First-principles data

With SOGGA, we obtain for Al₄Si₄As₃P [Cm, no. 8] (remark: doubtful) an electron effective mass of 0.32 mₑ.

With vdW-DF2, we obtain for silver aluminum gallium oxide (Ag₂AlGaO₄) [P3̄m1, no. 164] (periodic 3/3 multilayer) an electron effective mass of 0.59 mₑ.

With r²SCAN, we obtain for barium bismuth oxide (BaBi₂O₆) [P3̄1m, no. 162] an electron effective mass of 0.50 mₑ.

With r²SCAN, we obtain for lithium rhodium uranium sulfide (Li₂Rh₂US₆) [C2/m, no. 12] an electron effective mass of 1.90 mₑ.

With r2SCAN+rVV10, we obtain for C₁₀H₁₄O₃ [P2₁, no. 4] an electron effective mass of 12.00 mₑ.

With LAK, we obtain for lutetium tantalum oxide (LuTaO₄) [Cmc2₁, no. 36] (+2% [001] uniaxial strain) an electron effective mass of 1.64 mₑ.

With r2SCAN+U, we obtain for NiPO₄ [P2₁/c, no. 14] an electron effective mass of 9.90 mₑ.

With HSE06 with spin-orbit coupling where it matters, over all directions, we obtain for cadmium aluminum telluride (CdAl₂Te₄) [Pmn2₁, no. 31] (carriers: electrons) an electron effective mass of 0.31 mₑ.

With r2SCAN+rVV10, we obtain for C14H11N3O4 [P21] an electron effective mass of 5.70 mₑ.

Calculations on Li8SnPbO8 [Amm2] with LDA+U yield an electron effective mass of 0.54 mₑ.

Calculations on CaSbO4 [P-1] with LDA yield an electron effective mass of 0.79 mₑ.

Calculations on Pt₃Ti₃Ge₂C [I4̄m2, no. 119] with mBJ yield an electron effective mass of 0.46 mₑ.

With r2SCAN+U, we obtain for RbNi₄P₃O₁₂ [Pnnm, no. 58] an electron effective mass of 23.00 mₑ.

With r2SCAN+D3(BJ), we obtain for C₄H₄FN₃O [P2₁/c, no. 14] (at p = 2 GPa) an electron effective mass of 2.93 mₑ.

Calculations on ordered W₀.₅Mo₀.₅Se₂ [Cmm2, no. 35] with r2SCAN+rVV10 yield an electron effective mass of 0.75 mₑ.

With r²SCAN, we obtain for CdAlF5 [Immm] an electron effective mass of 0.57 mₑ.